Computed values

According to PBEsol+D3, fluorite-type AuIn2 (remark: without LO-TO splitting) has a top zone-centre optical mode of 130 cm^-1.

According to r²SCAN, a (0 1 0)-oriented orthorhombic O3PbSr surface (half a layer of O termination above SrO, from the bulk band edges) has a VBM depth below vacuum of 5.46 eV.